Computed values

| Compound | Symmetry | Theory | Result |
|---|---|---|---|
| KFeO3 | P4mm | r²SCAN | unit cell volume 64.15 Å³; number of formula units Z 1; volume per atom 12.83 Å³ |
| Nb2WFe5B2 | P4/mbm | r²SCAN | volume of the conventional unit cell 227.4 Å³; number of formula units Z 2 |